CoAgAl<sub>2</sub> (space group Fm-3m) by DFT (PBEsol) => unit cell volume 216.0 Å³, number of atoms in the cell 16
cubic perovskite SrCoO<sub>3</sub> (space group Pm-3m) by DFT (PBE) => unit cell volume 56.25 Å³, number of formula units Z 1
HfZr3Se12 (space group Cm) by rVV10 => unit cell volume 790.8 Å³, number of atoms in the cell 32
AlCoNi<sub>2</sub>C (space group P4/mmm) by r2SCAN meta-GGA => volume of the conventional unit cell 52.01 Å³, number of formula units Z 1, volume per atom 10.40 Å³
ZrP<sub>2</sub> (space group Pnma) by r2SCAN meta-GGA => cell volume V (Z = 4) 202.0 Å³
BaLaAgSe<sub>3</sub> (space group Cmcm) by r²SCAN+rVV10 => cell volume V 686.6 Å³, number of atoms in the cell 24, volume per atom 28.61 Å³
AlB<sub>4</sub>P<sub>5</sub> (space group R3m) by PET-OMat-S (machine-learned potential) => volume of the unit cell (hexagonal axes, Z = 3) 396.9 Å³, volume per atom 13.23 Å³
LaNi<sub>2</sub>B<sub>2</sub>C (space group I4/mmm) by r2SCAN meta-GGA => unit cell volume 139.6 Å³, number of atoms in the cell 12